DFT results

We ran HSE on LaRhPoO6 in P312, #149 and found that its volume of the unit cell (9 atoms) is 128.4 Å³ and its volume per atom is 14.26 Å³.
We ran MACE-MPA-0+D3(BJ) (machine-learned potential) on Li3PO4 in Pnma, #62 and found that its volume of the unit cell (32 atoms) is 316.6 Å³.